First-principles data

crystal; symmetry; system; experiment; functional; result
Ti2WGe2 (titanium tungsten germanide); P4/mbm; element: Ge; -; a learned potential, harmonic, at constant volume, on a structure that the potential relaxed and DFT didn't; harmonic heat capacity at 298 K by a learned potential 113.5 J/(mol K)
hexagonal cadmium telluride (CdTe); -; -; "CdTe (F-43m): linear thermal expansion coefficient = 5 10⁻⁶/K (298 K, approximate value); CdTe (cubic, F-43m): linear thermal expansion coefficient = 5 10⁻⁶/K; CdTe (zincblende, F-43m): linear thermal expansion coefficient = 4.9 10⁻⁶/K (average), Grüneisen parameter = -0.85 (low-temperature limit, from thermal expansion), heat capacity = 50.64 J/(mol K)"; DFT (PBEsol); "lowest optical phonon at the zone centre (negative if imaginary) 27.06 cm⁻¹; mean linear thermal expansion coefficient at 300 K 4.696 10⁻⁶/K; thermal expansion coefficient across the c axis at 300 K 4.664 10⁻⁶/K; thermal expansion coefficient along the c axis at 300 K 4.762 10⁻⁶/K; mean Grüneisen parameter at 300 K 0.496; heat capacity at constant pressure at 300 K 48.80 J/(mol K)"
KCu3O4; P4/mmm; temperature: 300; -; PET-OMat, anharmonic (SCPH), at 300 K, on a structure that the potential relaxed and DFT didn't; "volume at 300 K by SCPH in a learned potential 15.82 Å³ per atom; vibrational entropy at 300 K by SCPH in a learned potential 209.6 J/(mol K)"
bcc niobium (Nb); -; -; linear thermal expansion coefficient = 7.1 10⁻⁶/K (bcc, 291 to 373 K), Grüneisen parameter = 1.68, heat capacity = 24.7 J/(mol K) (single crystal, 298 K), standard entropy = 36.4 J/(mol K) (bcc, 298.15 K); DFT (PBEsol); "mean linear thermal expansion coefficient at 300 K 7.123 10⁻⁶/K; mean Grüneisen parameter at 300 K 1.664; heat capacity at constant pressure at 300 K 25.07 J/(mol K); entropy at 298.15 K 35.60 J/(mol K)"
Ti2CH; R-3m; -; -; PBEsol, quasi-harmonic to first order, at constant pressure; heat capacity at constant pressure at 300 K by PBEsol 60.4 J/(mol K)
zinc oxide (ZnO); F-43m; -; "ZnO (P63mc): linear thermal expansion coefficient = 4 10⁻⁶/K (average coefficient), standard entropy = 43.64 J/(mol K) (single crystal, 298.15 K, calorimetry); ZnO (zincite, P63mc): Grüneisen parameter = 0.814 (298 K), heat capacity = 40.25 J/(mol K) (298 K)"; PET-OMAD-S (machine-learned potential); "mean linear thermal expansion coefficient at 300 K 3.524 10⁻⁶/K; mean Grüneisen parameter at 300 K 0.533; heat capacity at constant pressure at 300 K 40.44 J/(mol K); entropy at 298.15 K 45.60 J/(mol K)"
W-Mo compound WMo2; I4/mmm; -; -; DFT (PBEsol); "lowest optical phonon at the zone centre (negative if imaginary) 162.3 cm⁻¹; mean linear thermal expansion coefficient at 300 K 4.796 10⁻⁶/K; thermal expansion coefficient across the c axis at 300 K 4.778 10⁻⁶/K; thermal expansion coefficient along the c axis at 300 K 4.832 10⁻⁶/K; mean Grüneisen parameter at 300 K 1.676; heat capacity at constant pressure at 300 K 71.55 J/(mol K)"
CuZnTlP4 (copper zinc thallium phosphide); I-4m2; element: Tl; -; a learned potential, harmonic, at constant volume, on a structure that the potential relaxed and DFT didn't; harmonic heat capacity at 298 K by a learned potential 155.4 J/(mol K)
TlInF4 (thallium indium fluoride); Cmcm; -; -; PET-MAD, harmonic (on a structure that the potential relaxed and DFT didn't); "ratio of the lowest phonon gap's upper edge to its lower (1 if there is no gap) by a learned potential 1.35; zero-point energy by a learned potential 38.0 meV per atom; vibrational entropy at 298 K by a learned potential 207.0 J/(mol K); harmonic heat capacity at 298 K by a learned potential 133.8 J/(mol K)"
GaBP2; R3m; -; -; DFT (PBEsol); entropy at 298.15 K 73.44 J/(mol K)
Sc3Rh2Au; P-3m1; -; -; PET-OMAD-S (machine-learned potential); "mean linear thermal expansion coefficient at 300 K 12.68 10⁻⁶/K; mean Grüneisen parameter at 300 K 2.116; heat capacity at constant pressure at 300 K 145.74 J/(mol K); entropy at 298.15 K 225.30 J/(mol K)"
InAl2P2As; I-4m2; -; -; DFT (PBEsol); "lowest optical phonon at the zone centre (negative if imaginary) 78.39 cm⁻¹; mean electronic relative permittivity 9.573; mean linear thermal expansion coefficient at 300 K 3.773 10⁻⁶/K; mean Grüneisen parameter at 300 K 0.534; heat capacity at constant pressure at 300 K 131.16 J/(mol K); entropy at 298.15 K 162.24 J/(mol K)"